Computed values

orthorhombic KAs (P2_12_12_1, orthorhombic) was studied in r2SCAN+rVV10, where its electron density-of-states effective mass equals 0.62 mₑ, its effective DOS Nc (T = 300 K) equals 1.2e+19 cm⁻³, its energy separation to the next conduction band equals 0.41 eV, its hole eff. mass equals 1.0 mₑ, its hole density-of-states effective mass equals 1.7 mₑ and its effective density of states for holes at T = 300 K equals 5.3e+19 cm⁻³.
Within PBEsol, monoclinic Ga2Al2NP3 (Cm, monoclinic) is found to have a computed energy band gap of 0.3 eV.